compound; space group; system; theory; remark; result
IrSbAs; P2_1/c; valence-band holes; r2SCAN with spin–orbit coupling; The undoped crystal's own electrons and holes change the coefficient by 10 μV/K or more up to 10¹⁸ per cm³ at 900 K, and the second set's often at heavier doping and lower temperature too. Those values hang on the gap, and on giving electrons and holes the same relaxation time. r2SCAN usually makes a gap too narrow. HSE06 gives these bands a gap of 1.22 eV; "S (600 K, doping 1e+18 cm⁻³) 652 uV/K; S (600 K, doping 1e+19 cm⁻³) 454 uV/K; S (600 K, doping 1e+20 cm⁻³) 264 uV/K; S (600 K, doping 1e+21 cm⁻³) 109 uV/K"
sodalite-type Al6Cd4O12S; -; electrons as charge carriers; HSE06 with spin–orbit coupling; -; "S (600 K, doping 1e+18 cm⁻³) -467 uV/K; S (600 K, doping 1e+19 cm⁻³) -272 uV/K; S (600 K, doping 1e+20 cm⁻³) -106 uV/K"
NaNbS2; P63/mmc; holes; r2SCAN with spin–orbit coupling; The undoped crystal's own electrons and holes change the coefficient by 10 μV/K or more up to 10¹⁹ per cm³ at 900 K, and the second set's often at heavier doping and lower temperature too. Those values hang on the gap, and on giving electrons and holes the same relaxation time. r2SCAN usually makes a gap too narrow. HSE06 gives these bands a gap of 1.12 eV; "S (600 K, doping 1e+18 cm⁻³) 521 uV/K; S (600 K, doping 1e+19 cm⁻³) 329 uV/K; S (600 K, doping 1e+20 cm⁻³) 149 uV/K; S (600 K, doping 1e+21 cm⁻³) 88 uV/K"
BaCaMgAsP; Cmc21; electrons; r2SCAN with spin–orbit coupling; -; "S (600 K, doping 1e+18 cm⁻³) -496 uV/K; S (600 K, doping 1e+19 cm⁻³) -300 uV/K; S (600 K, doping 1e+20 cm⁻³) -130 uV/K; S (600 K, doping 1e+21 cm⁻³) -61 uV/K"
2H-NiSrO3; -; electrons as charge carriers; r2SCAN+U with spin–orbit coupling; -; "S (600 K, doping 1e+18 cm⁻³) -786 uV/K; S (600 K, doping 1e+19 cm⁻³) -588 uV/K; S (600 K, doping 1e+20 cm⁻³) -390 uV/K; S (600 K, doping 1e+21 cm⁻³) -198 uV/K"
CdHgTeS; R3m; valence-band holes; r2SCAN with spin–orbit coupling; The undoped crystal's own electrons and holes change the coefficient by 10 μV/K or more up to 10¹⁹ per cm³ at 300 K, up to 10¹⁹ at 600 K and up to 10²⁰ at 900 K, and the second set's often at heavier doping and lower temperature too. Those values, of which some even have their sign reversed, hang on the gap, and on giving electrons and holes the same relaxation time. r2SCAN can close a real gap. HSE06 gives these bands a gap of 0.04 eV; "S (600 K, doping 1e+18 cm⁻³) 2 uV/K; S (600 K, doping 1e+19 cm⁻³) 64 uV/K; S (600 K, doping 1e+20 cm⁻³) 114 uV/K; S (600 K, doping 1e+21 cm⁻³) 46 uV/K"
AuGeAs; C2; electrons as charge carriers; HSE06 with spin–orbit coupling; -; "S (600 K, doping 1e+18 cm⁻³) -423 uV/K; S (600 K, doping 1e+19 cm⁻³) -341 uV/K; S (600 K, doping 1e+20 cm⁻³) -192 uV/K; S (600 K, doping 1e+21 cm⁻³) -84 uV/K"
MoSc6O12; R-3; electrons as charge carriers; r2SCAN with spin–orbit coupling; The electrons are so heavy that they may hop rather than move in bands, which the calculation assumes; "S (600 K, doping 1e+18 cm⁻³) -793 uV/K; S (600 K, doping 1e+19 cm⁻³) -594 uV/K; S (600 K, doping 1e+20 cm⁻³) -396 uV/K; S (600 K, doping 1e+21 cm⁻³) -196 uV/K"